First-principles data

[r2SCAN] PdPt3In4 (R3, No. 146): cell volume (hexagonal axes) = 430.3 Å³, number of atoms in the cell = 24, volume per atom = 17.93 Å³
[r2SCAN] SrH2F4 (Fddd, No. 70): cell volume = 686.7 Å³, number of formula units Z = 8
[r2SCAN] zinc-blende ZnO: cell volume (8 atoms) = 94.72 Å³
[r2SCAN+rVV10] dehydroxylated pyrophyllite (Al2Si4O11) (P-1): cell volume = 217.1 Å³, number of formula units Z = 1
[r2SCAN] AlTiPt6 (P4/mmm): cell volume = 119.3 Å³, number of atoms in the cell = 8
[PBE] TiAg (Pm-3m, No. 221): cell volume = 35.37 Å³, number of formula units Z = 1
[r2SCAN] Ba2BiV2O7(PO4) (P21/c, No. 14): cell volume (Z = 4) = 1009 Å³, volume per atom = 14.84 Å³
[PBEsol] MgTiAuAg (F-43m, No. 216): cell volume = 269.2 Å³, number of atoms in the cell = 16, volume per atom = 16.82 Å³
[PBE] layered hexagonal AlN (P63/mmc, No. 194): cell volume (4 atoms) = 39.81 Å³
[MACE-MPA-0 (machine-learned potential)] MgCdHg3O5 (Cm, No. 8): cell volume (20 atoms) = 281.2 Å³
[r2SCAN+U+rVV10] K2AgVCl6 (I4/m): cell volume = 491.2 Å³, number of atoms in the cell = 20, volume per atom = 24.56 Å³
[r2SCAN] TaZn8 (I4/mmm, No. 139): cell volume (18 atoms) = 259.4 Å³, volume per atom = 14.41 Å³
[GFN1-xTB (tight binding)] In3AlN4 (P3m1, No. 156): cell volume = 129.0 Å³, number of formula units Z = 1
[MACE-MPA-0 (machine-learned potential)] LiFe2CuO6 (R32, No. 155) (remark: not the ground state): cell volume (hexagonal axes) = 310.9 Å³, number of atoms in the cell = 30
[SG4] LaPd4Al3 (R-3m, No. 166): cell volume (hexagonal axes, 24 atoms) = 415.2 Å³
[r2SCAN+rVV10] KPtGaSe4 (Pnma, No. 62): cell volume = 765.0 Å³, number of atoms in the cell = 28
[HSE06+D3(BJ)] InSbSTe2 (C2/m, No. 12): cell volume (Z = 4) = 544.9 Å³
[PET-OMat-S+D3(BJ) (machine-learned potential)] Ca3HfTi2Ir3Ga3 (Imm2, No. 44): cell volume (24 atoms) = 398.3 Å³, volume per atom = 16.59 Å³
[r2SCAN+SOC] ZrAuIn (P63mc, No. 186): cell volume = 126.0 Å³, number of formula units Z = 2
[r2SCAN+rVV10] Sc2V3Sb4 (P63/mmc, No. 194): cell volume = 389.0 Å³, number of formula units Z = 2, volume per atom = 21.61 Å³
[AM05] Y2AlN3 (Immm, No. 71): cell volume (Z = 2) = 151.3 Å³
[r2SCAN] Fe2Al9 (P21/c): cell volume = 330.0 Å³, number of atoms in the cell = 22, volume per atom = 15.00 Å³
[PET-OMat-S (machine-learned potential)] Pd4Cu3Sn2 (C2/m, No. 12): cell volume (18 atoms) = 277.1 Å³
[PBE] hexagonal FeTe (P63/mmc) (remark: doubtful): cell volume (Z = 2) = 69.22 Å³, volume per atom = 17.30 Å³
[OFR2] CrP4 (C2/c, No. 15): cell volume = 296.4 Å³, number of formula units Z = 4
[PBE] TiO2 (P6222): cell volume (Z = 3) = 181.6 Å³, volume per atom = 20.17 Å³
[r2SCAN] LiAu2 (Fd-3m, No. 227): cell volume (Z = 8) = 460.6 Å³
[r2SCAN] HfNb3V2N6 (P3m1, No. 156): cell volume = 121.5 Å³, number of atoms in the cell = 12
[SOGGA11] ZnBiO2I (I4mm, No. 107) (remark: doubtful: it relaxed to a cell whose proportions differ from the given one's by over 8%): cell volume (Z = 2) = 248.6 Å³
[r2SCAN] ScCuSi (Cmcm): cell volume (12 atoms) = 190.6 Å³, volume per atom = 15.88 Å³
[LDA] Sn5Se5S (Cm, No. 8): cell volume (Z = 2) = 579.7 Å³
[r2SCAN+rVV10] LiYMgSe3 (C2/m): cell volume = 526.8 Å³, number of formula units Z = 4, volume per atom = 21.95 Å³